Computed values

Compound	Symmetry	Case	Functional	Remark	Result
Sc3TiIr4	P4/mmm	-	SOGGA	-	near-Fermi-level density of states (DOS, window half-width ≈ 0.2 eV) 0.441 states/eV per atom
RuGe2	C2/m	-	DFT-LDA	-	near-Fermi-level density of states (DOS, window half-width ≈ 0.2 eV) 0.240 states/eV per atom
rhombohedral CuNiSrSi	R3m, rhombohedral	(11-20) surface plane, 8.1 Å film	r²SCAN	-	near-Fermi-level density of states (DOS, window half-width ≈ 0.2 eV) 0.545 states/eV per atom
monoclinic VZrHf2N2	Pm, monoclinic	on the lattice of Hf2TiVN2	rMS-RPBEl	-	near-Fermi-level density of states (DOS, window half-width ≈ 0.2 eV) 0.410 states/eV per atom
rhombohedral GeSb2Te4	R-3m, rhombohedral	+4.5% biaxial strain in the (0001) plane	LDA (VWN)	-	near-Fermi-level density of states (DOS, window half-width ≈ 0.2 eV) 0.499 states/eV per atom
orthorhombic CuCa2O3	Immm, orthorhombic	at 20 GPa	PBEsol+U	-	near-Fermi-level density of states (DOS, window half-width ≈ 0.2 eV) 0.109 states/eV per atom
cubic ZnCuIrRu	F-43m, cubic	on the lattice of FeIrCuZn	DFT-LDA	doubtful: the average over energy may be far from the value at the Fermi level itself, and can even change the other way	near-Fermi-level density of states (DOS, window half-width ≈ 0.2 eV) 0.838 states/eV per atom
rutile MoO2	P42/mnm	+1.5% biaxial strain in the (110) plane	r²SCAN	-	near-Fermi-level density of states (DOS, window half-width ≈ 0.2 eV) 0.203 states/eV per atom; spin polarization P close to the Fermi level 100 %; highest spin moment of any atom 1.429 μ_B; E_strained − E_unstrained 9.621 meV per atom; mean biaxial stress (tension positive) 8.748 GPa
TiNbMoCu	F-43m	-0.5% biaxial strain in the (001) plane	AM05	-	near-Fermi-level density of states (DOS, window half-width ≈ 0.2 eV) 0.994 states/eV per atom; mean Fermi speed 3.401 10⁵ m/s; E_strained − E_unstrained 0.383 meV per atom; mean biaxial stress (tension positive) -0.748 GPa
AuGeTe4	C2/m	+2.4% biaxial strain in the (010) plane	HSE	-	near-Fermi-level density of states (DOS, window half-width ≈ 0.2 eV) 0.355 states/eV per atom; mean biaxial stress (tension positive) 0.947 GPa
orthorhombic In2B3N4As	Imm2, orthorhombic	-	rev-vdW-DF2	-	near-Fermi-level density of states (DOS, window half-width ≈ 0.2 eV) 0.211 states/eV per atom
rhombohedral NbS2	R-3m, rhombohedral	-2% uniaxial strain along [11-20]	rVV10	-	near-Fermi-level density of states (DOS, window half-width ≈ 0.2 eV) 0.624 states/eV per atom; mean Fermi speed 4.201 10⁵ m/s; E_strained − E_unstrained 3.212 meV per atom; uniaxial stress (tension positive) -2.671 GPa